According to rVV10, HfSe3 (P21/m) (+1.5% uniaxial strain along [010]) has a lowest zone-center optical phonon frequency (negative if imaginary) of 41.57 cm⁻¹. According to DFT-PBEsol, In2S2Se (Cc) has a lowest zone-center optical phonon frequency (negative if imaginary) of 31.62 cm⁻¹. According to DFT (r2SCAN), tetragonal perovskite KNbO3 (remark: doubtful: two programs disagree under PBEsol) has a lowest zone-center optical phonon frequency (negative if imaginary) of -121.3 cm⁻¹. According to SevenNet-l3i5 (machine-learned potential), MoP2 (C2/m) (at 3 GPa) has a lowest zone-center optical phonon frequency (negative if imaginary) of 108.4 cm⁻¹. According to PET-OMat-S (machine-learned potential), In2Al4N3P3 (P3m1) has a lowest zone-center optical phonon frequency (negative if imaginary) of 39.21 cm⁻¹. At the DFT (LDA) level, KCaIrH6 (F-43m) shows a lowest zone-center optical phonon frequency (negative if imaginary) of 137.7 cm⁻¹, a mean high-frequency relative permittivity of 4.003, a mean long-wavelength refractive index of 2.001 and a refractive index difference ne − no of 0.000. According to PET-OMat-S (machine-learned potential), La2Ir2Au (Immm) has a lowest zone-center optical phonon frequency (negative if imaginary) of 46.88 cm⁻¹. At the DFT (LDA) level, graphite (C) (P63/mmc) shows a lowest zone-center optical phonon frequency (negative if imaginary) of 45.39 cm⁻¹. At the PET-OMAD-S+D3(BJ) (machine-learned potential) level, InGa5BAs7 (R3m) shows a lowest zone-center optical phonon frequency (negative if imaginary) of 27.74 cm⁻¹. At the PET-OMat-S (machine-learned potential) level, Re2CoZn (P4mm) shows a lowest zone-center optical phonon frequency (negative if imaginary) of 124.4 cm⁻¹. At the MACE-MPA-0+D3(BJ) (machine-learned potential) level, SrOBr (C2/m) shows a lowest zone-center optical phonon frequency (negative if imaginary) of 63.48 cm⁻¹. At the PET-OMat-S+D3(BJ) (machine-learned potential) level, In3GaSe3S (R3m) shows a lowest zone-center optical phonon frequency (negative if imaginary) of 18.30 cm⁻¹.